Calculated properties

Task: estimate the DFT (r2SCAN) result for the (010) Si₃O₃N₂ surface (Cc, no. 9).
Answer: surface ionization energy 6.64 eV

Q: What does DFT (r2SCAN) give for ScTi₂Mo₂Tc₂ (R-3m, no. 166)?
A: The volume is 15.8 Å³ per atom.

Task: estimate the WC result for LiNbPt₂ (P4/mmm, no. 123) (-1% biaxial strain parallel to (001)).
Answer: computed band gap 0.00 eV

Q: What does DFT (r2SCAN) give for Fe₂IrAl (F-43m, no. 216)?
A: The magnetic moment is 1.38 μB per atom.

Task: estimate the r2SCAN+rVV10 result for C₅H₈F₄N₂O (C2/c, no. 15).
Answer: field gradient Vzz (O) -19.6 ×10²¹ V/m², field gradient's asymmetry (O) 0.67, quadrupole coupling size (O) 12.1 MHz, highest NQR line (O) 3.39 MHz, field gradient Vzz (N) -19.3 ×10²¹ V/m² and field gradient's asymmetry (N) 0.37

Q: What does DFT (PBEsol) give for Mg2Cd3S4Se (I-4m2)?
A: The hole mass (harmonic mean over directions) is 0.445 m_e, the shear modulus (Hill average) is 17.08 GPa, the Young's modulus (Hill average) is 46.65 GPa, the elastic constant C11 is 87.28 GPa and the elastic constant C12 is 35.73 GPa.

Q: What does r2SCAN+rVV10 give for KOsOBr₄ (C2/m, no. 12)?
A: The shear modulus is 19.8 GPa, the Young's modulus is 48.7 GPa, the Poisson ratio is 0.23, the density is 5.35 g/cm³, the hydrostatic bulk modulus is 21.2 GPa and the universal anisotropy index is 4.6.

Task: estimate the r2SCAN with HSE06 band edges result for interstitial O in Mg3ZnO4 (P4/mmm) (remark: further charges may be stable).
Answer: transition level above valence band (0/-2) 3.66 eV and transition level below conduction band (0/-2) 0.87 eV

Task: estimate the r2SCAN + spin-orbit coupling result for MgCoPd₆ (P4/mmm, no. 123).
Answer: magnetic anisotropy constant 0.65 MJ/m³, magnetic anisotropy energy 0.48 meV per magnetic atom, magnetic hardness parameter 2.74, bound on the energy product 22 kJ/m³ and spin magnetisation 0.33 T

Q: What does DFT (r2SCAN) give for Y₄IrAl (F-43m, no. 216)?
A: The bulk modulus is 70 GPa.

Task: estimate the PBEsol+DMFT result for Y5Ti3N8 (R-3m) (+0.8% uniaxial strain along [1-100]).
Answer: largest lasting moment of a d shell in the paramagnet 0.106 μB, largest instantaneous moment of a d shell 1.365 μB and mass enhancement of the quasiparticles 1.129

Q: What does DFT (r2SCAN) give for Tc₄Si₇ (P-4c2, no. 116)?
A: The mean Bader basin volume (Tc) is 15.7 Å³ and the mean Bader basin volume (Si) is 12.2 Å³.

Task: estimate the DFT (r2SCAN) result for paraelectric Sn₂P₂S₆.
Answer: elastic constant (C11) 60.3 GPa, elastic constant (C12) 10.4 GPa, elastic constant (C13) 14.6 GPa, elastic constant (C22) 21.5 GPa, elastic constant (C23) 15.4 GPa and elastic constant (C33) 26.5 GPa

Q: What does PET-MAD-S 1.6 (machine-learned potential) give for K3H2F (P-3m1)?
A: The bulk modulus is 19 GPa.

Q: What does DFT (r2SCAN) give for Ti2N on β-Ga2O3(001)?
A: The interface energy is -1.68 J/m².

Task: estimate the PBEsol+DMFT result for Ta₅Ru (Cmmm, no. 65).
Answer: largest lasting moment of a d shell in the paramagnet 0.069 μB, largest instantaneous moment of a d shell 1.525 μB and mass enhancement of the quasiparticles 1.013